## Tl$_2$ZnSnS$_4$ (space group I$\bar{4}$2m)
r2SCAN+rVV10 results
average QTAIM charge of Tl: 0.63 e
average QTAIM charge of Zn: 0.94 e
average QTAIM charge of Sn: 1.57 e
average QTAIM charge of S: -0.94 e

## KNiAu$_3$(CN)$_6$ (space group P312)
DFT-r2SCAN results
average QTAIM charge of K: 0.89 e
average QTAIM charge of Ni: 1.40 e
average QTAIM charge of Au: 0.34 e
average QTAIM charge of C: 0.89 e
average QTAIM charge of N: -1.44 e

## LiBaSbSe3 (space group Pbam)
r2SCAN+rVV10 results
average QTAIM charge of Li: 0.88 e
average QTAIM charge of Ba: 1.48 e
average QTAIM charge of Sb: 0.89 e
average QTAIM charge of Se: -1.08 e

## La$_2$RuAuN (space group P4/mmm)
DFT-r2SCAN results
average QTAIM charge of La: 1.57 e
average QTAIM charge of Ru: -0.30 e
average QTAIM charge of Au: -1.36 e
average QTAIM charge of N: -1.48 e

## Na$_2$Y$_2$HfS$_6$ (space group C2/m)
DFT-r2SCAN results
average QTAIM charge of Na: 0.87 e
average QTAIM charge of Y: 2.03 e
average QTAIM charge of Hf: 2.29 e
average QTAIM charge of S: -1.35 e

## Sc$_6$RuPd (space group I4/mmm)
DFT-r2SCAN results
average QTAIM charge of Sc: 0.75 e
average QTAIM charge of Ru: -2.50 e
average QTAIM charge of Pd: -2.03 e

## ThMo$_2$Si$_2$C (space group P4/mmm)
DFT-r2SCAN results
average QTAIM charge of Th: 1.86 e
average QTAIM charge of Mo: 0.58 e
average QTAIM charge of Si: -0.74 e
average QTAIM charge of C: -1.55 e

## La$_2$PdZn$_4$Si$_3$ (space group P$\bar{4}$m2)
DFT-r2SCAN results
average QTAIM charge of La: 1.51 e
average QTAIM charge of Pd: -0.81 e
average QTAIM charge of Zn: 0.00 e
average QTAIM charge of Si: -0.74 e

## dirubidium peroxide (space group Cmce)
DFT-r2SCAN results
average QTAIM charge of Rb: 0.82 e
average QTAIM charge of O: -0.82 e

## Cr$_2$SnTe$_4$ (space group Fd$\bar{3}$m)
r2SCAN+rVV10 results
average QTAIM charge of Cr: 0.99 e
average QTAIM charge of Sn: 0.64 e
average QTAIM charge of Te: -0.65 e

## LaPd$_4$Au$_2$ (space group I4/mmm)
DFT-r2SCAN results
average QTAIM charge of La: 1.67 e
average QTAIM charge of Pd: -0.27 e
average QTAIM charge of Au: -0.29 e

## Ca$_2$NiAsN (space group P4/mmm)
DFT-r2SCAN results
average QTAIM charge of Ca: 1.43 e
average QTAIM charge of Ni: 0.22 e
average QTAIM charge of As: -1.58 e
average QTAIM charge of N: -1.49 e

## FePt$_2$Al$_4$ (space group R$\bar{3}$m)
DFT-r2SCAN results
average QTAIM charge of Fe: -0.34 e
average QTAIM charge of Pt: -3.83 e
average QTAIM charge of Al: 2.00 e

## Ti$_4$BBi$_2$ (space group I4/mcm)
DFT-r2SCAN results
average QTAIM charge of Ti: 1.07 e
average QTAIM charge of B: -1.86 e
average QTAIM charge of Bi: -1.21 e

## LaIr4Ge2 (space group P42/mnm)
DFT-r2SCAN results
average QTAIM charge of La: 1.61 e
average QTAIM charge of Ir: -0.54 e
average QTAIM charge of Ge: 0.26 e

## triclinic CsHg2TiI8 (space group P-1)
r2SCAN+U+rVV10 results
average QTAIM charge of Cs: 0.84 e
average QTAIM charge of Hg: 0.46 e
average QTAIM charge of Ti: 1.64 e
average QTAIM charge of I: -0.43 e